{"formula": "VScO3", "sg": "Ibca", "case": "temperature: 300", "xc": "Boltzmann equation in r2SCAN+U", "average frequency-normalised phonon broadening at 300 K at the r2SCAN+U level [%]": 1.0, "coherence fraction κ_C/κ_L at 300 K (r2SCAN+U, BTE) [%]": 5.37}